Compound; Symmetry; Case; Method; Remark; Result
MnIrP; Pnma; -; r2SCAN; -; "closest Ir–P contact distance 2.30 Å; closest Mn–P contact distance 2.50 Å"
SrFe(PO4)F2; P21/c; -; r2SCAN+U; -; "2p-projected electron count per F site in the occupied bands 5.7; centre of gravity of the occupied F 2p states with respect to the top of the valence band -3.75 eV"
Ru2Zn3Sn2; Pnma; (101) surface, ending in Sn over Ru and 2 Zn; r2SCAN; -; vacuum work function 4.44 eV
YPd2Sn2; I4/mmm; keeping the YPd2Ge2 lattice; r2SCAN; -; density of states within about 0.2 eV of the Fermi energy 0.403 states/eV per atom
RbRuO4; I41/a; Ru-99 Mossbauer data; r2SCAN; -; "Ru Mössbauer shift δ (w.r.t. Ru metal) 0.77 mm/s; ruthenium nuclear quadrupole coupling e²Qq -1.03 mm/s; ruthenium electric field gradient (Vzz) -13.3 ×10²¹ V/m²; asymmetry parameter η of the Ru EFG tensor 0.00"
RbNa2TmF6; R3; F-site vacancy (VF), 9b (0.01, 0.34, 0.13); HSE06; 4f levels left out; "(+/0) defect level above the top of the valence band 7.17 eV; (+/0) defect level below the bottom of the conduction band 1.35 eV; (0/-) defect level above the top of the valence band 8.08 eV; (0/-) defect level below the bottom of the conduction band 0.45 eV"
CaZn3O4; Cm; -; r2SCAN; -; stiffness coefficient c46 -3.2 GPa
YFeC2; Cc; -; r2SCAN; -; "stiffness coefficient c44 88.4 GPa; stiffness coefficient c55 82.5 GPa; stiffness coefficient c66 106 GPa; stiffness coefficient c15 11.8 GPa; stiffness coefficient c25 1.2 GPa; stiffness coefficient c35 2.1 GPa"
SiBPN4; R3; -; r2SCAN; -; "ratio of bulk to shear moduli (K/G) 2.35; longitudinal sound velocity vL 11.7 km/s; sound velocity vT (shear mode) 6.09 km/s; average acoustic velocity 6.82 km/s; TD 893 K; lower limit of lattice thermal conductivity 2.6 W/(m·K)"
hexagonal YInO3; P63cm; Mg substitutional on Y (MgY), 2a site (0, 0, 0), most favorable growth conditions for the defect; r2SCAN with HSE06 band edges; -; "formation energy (charge +2, Fermi level at VBM) 1.14 eV; formation energy (charge +1, Fermi level at VBM) 1.91 eV; formation energy (charge 0, Fermi level at VBM) 2.70 eV; formation energy (charge -1, Fermi level at VBM) 3.88 eV"
La3SbPO; P21/m; -; r2SCAN+rVV10; -; calculated VBM–CBM gap 0.00 eV
Rb3CdB5O10; P21/c; -; r2SCAN; -; VB1–VB2 splitting 0.00 eV
CsFe2PdCl8; C2/m; -; r2SCAN+U+rVV10 shifted to the HSE06 gap; -; "static index of refraction (electronic only) 2.05; high-frequency dielectric constant 4.19; refractive index at 589 nm 1.61; birefringence in the long-wavelength limit 0.392; birefringence at a wavelength of 589 nm 1.793; photon energy at which the direct absorption coefficient reaches 1 μm⁻¹ 1.68 eV"
CrFe2Al; P4/mmm; neutral Al-on-Cr antisite (AlCr), 32-site supercell; BEEF-vdW; -; "density of states within about 0.4 eV of the Fermi energy 0.975 states/eV per atom; electron spin polarization in an energy window around EF 36.79 %; net magnetic moment of the simulation cell (spin only) 5.351 μ_B; highest spin magnetic moment among all atomic sites 0.823 μ_B"
BaCa2Ti2H14; I4/mmm; T/K = 300; r2SCAN; -; "intragranular κ_lat along the a axis (grain size 100 nm) 4.7 W/(m·K); κL along b in a single 100 nm grain 4.7 W/(m·K); phonon thermal conductivity in the c direction inside one 100 nm grain 4.5 W/(m·K)"
Ca2CrF6; P42/mnm; -; r2SCAN+U; -; "E_hull 98 meV per atom; theoretical density 3.10 g/cm3"
Cu56Au12Si9; R-3; (0001) slab; r2SCAN; -; vacuum work function 4.96 eV
LaSi in contact with Si(001), with Y segregation; -; -; r2SCAN with HSE06 band edges; this method failed its lab check; "barrier height ΦBn 0.21 eV; barrier height ΦBp 0.91 eV"
LaH2Br; R-3m; keeping the LaH2I lattice; rev-vdW-DF2; -; CBM effective mass 3.28 m0
CsAlO2; Fd-3m; electrons in the conduction band; HSE06 + SOC; -; "thermoelectric power at 600 K and a carrier density of 1e+18 cm⁻³ -448 μV K⁻¹; thermoelectric power at 600 K and a carrier density of 1e+19 cm⁻³ -254 μV K⁻¹; thermoelectric power at 600 K and a carrier density of 1e+20 cm⁻³ -100 μV K⁻¹"
La3Cu3Sb4; I-43d; -; HSE06; -; "absorption edge at α = 10 μm⁻¹ 1.391 eV; reflectivity R(λ = 589 nm) 52.52 %; refractive index at 589 nm 4.481; extinction coefficient κ (λ = 589 nm) 2.777; refractive index at 193 nm 1.201; extinction coefficient κ (λ = 193 nm) 2.248"
LiCuF6; C2/c; -; r2SCAN + SOC; -; "magnitude of the valence-band spin splitting 0.00 meV; valence-band spin-splitting coefficient α 0.00 eV Å; spin-splitting energy ΔE (CB) 0.00 meV; conduction-band spin-splitting constant α 0.00 eV Å"
InGa3O6; R3; -; r2SCAN; -; magnetic moment per atom 0.00 μB per atom
NiCuZn; C2/c; -; r2SCAN; -; "nickel electric field gradient (Vzz) -2.05 ×10²¹ V/m²; asymmetry parameter η of the Ni EFG tensor 0.42; abs(CQ) for Ni 8.02 MHz; highest-frequency Ni NQR line 4.13 MHz; copper electric field gradient (Vzz) 1.65 ×10²¹ V/m²; asymmetry parameter η of the Cu EFG tensor 0.41"
Sr2Rh2Al; Immm; -; r2SCAN; -; mean atomic volume 23.1 A^3/atom
GdHPo; P-6m2; -; r2SCAN; -; CBM effective mass 2.40 m0
Pb2CuO2Cl2; I4/mmm; -; HSE06; -; maximum absolute site-projected moment within Cu spheres 0.69 μ_B
Li2Sn2Se3; C2/m; -; the study of doping limits (r2SCAN+rVV10, against HSE06's band edges); -; "n-type doping limit below the CBM 0.259 eV; p-type pinning level E_pin − E_VBM -0.44 eV"
a-Zr0.78Si0.22; -; -; r2SCAN; a learned potential made the glass; mass per unit volume 6.09 g/cm3
Au6Sn2Bi; C2/c; (001) surface, 14.0 Å film; HSE06; -; vacuum work function 4.31 eV
non-crystalline La0.5Hf0.4Pb0.1O1.65; -; -; r2SCAN+rVV10; a learned potential made the glass; "amorphous limit of thermal conductivity (Cahill–Pohl) at 300 K 0.71 W/(m·K); high-temperature limit of the Cahill-Pohl minimum thermal conductivity 0.76 W/(m·K); longitudinal sound velocity 4.17 km/s; transverse sound velocity vt 2.13 km/s"
MnIn2F8; C2/m; -; r2SCAN+U; -; "F a-axis RMS displacement at 298 K 0.118 Å; rms displacement u_rms of F along [010] at T = 298 K 0.133 Å; rms vibrational amplitude of fluorine in the c direction at 298 K 0.130 Å"